Computed values

formula  symmetry  functional  result
Pt₄Mo  I4/m  r2SCAN+rVV10  cell volume (10 atoms) 150.3 Å³
thorium diarsenide  P4/nmm  r2SCAN  volume of the unit cell 145.3 Å³; number of formula units Z 2
AlAuScLi  F4̄3m  MS2  unit cell volume 262.0 Å³; number of formula units Z 4
Be₂Ca₃Ge₄  C2/m  r2SCAN  cell volume V (Z = 2) 363.2 Å³
Mn2CrSbS6  C2/c  r2SCAN+rVV10  volume of the unit cell 1625 Å³; number of formula units Z 8; volume per atom 20.31 Å³
Sr2NH  R-3m  PBEsol+D3  unit cell volume (hexagonal axes, Z = 3) 225.0 Å³
ScInBiO2  I4mm  MS1  cell volume 184.5 Å³; number of atoms in the cell 10
SnSi₂GeO₈  P1  rigid-ion Morse (force field)  volume of the conventional unit cell 199.9 Å³; number of formula units Z 1